r²SCAN predicts that CaZrGeO5 (P-1) has a κph,a (300 K, r2SCAN BTE) of 2.54 W m⁻¹ K⁻¹, a lattice contribution to the thermal conductivity along b at room temperature (Boltzmann transport, r2SCAN meta-GGA) of 2.91 W m⁻¹ K⁻¹, a lattice thermal conductivity κL in the c direction at room temperature from the phonon BTE with the r2SCAN functional of 2.71 W m⁻¹ K⁻¹, a Λ at κ_cum/κL = 0.5 (r2SCAN phonon BTE, 300 K) of 5.9 nm, an isotopically pure average lattice thermal conductivity at room temperature (r2SCAN, BTE) of 2.79 W m⁻¹ K⁻¹ and a 4ph scattering rate Γ_4ph normalised by the total rate for heat-carrying modes at room temperature (BTE with r2SCAN force constants) of 13.0 %.